DFT results

We ran r2SCAN+rVV10 with HSE06 band edges on Sn on In's site in Ag2In2Se3S (space group C2) and found that its transition level above valence band (+1/0) is 1.15 eV and its transition level below conduction band (+1/0) is 0.01 eV.